Simulation summary

Calculations on monoclinic Hg3Zn3Se4S2 (C2) with r2SCAN+rVV10 yield a magnetic moment of 0.00 μB/formula unit.
With r2SCAN+rVV10, we obtain for mazorite (barium phosphate) a magnetic moment of 0.00 μB/formula unit.
With LDA+U, we obtain for tetragonal Pu2SOBr2 (P-4m2) (remark: another spin order may be lower) a magnetic moment of 10.00 μB/formula unit.
Calculations on monoclinic Bi16CdNi7O48 (C2/m) with r2SCAN+U (remark: the magnetic order is undecided) yield a magnetic moment of 1.94 μB/formula unit.
With optB88-vdW+U, we obtain for trigonal Gd2CN2O2 (P-3m1) (remark: other calculations of this phase find no net moment) a magnetic moment of 14.0 μB/formula unit.
Calculations on monoclinic Hf6C5 (C2/m) with r2SCAN yield a magnetic moment of 0.00 μB/formula unit.
Calculations on NiAs-type chromium antimonide with r2SCAN (remark: other calculations of this phase find no net moment) yield a magnetic moment of 3.07 μB/formula unit.
With r2SCAN, we obtain for orthorhombic Hf2RhPt (Cmcm) a magnetic moment of 0.00 μB/formula unit.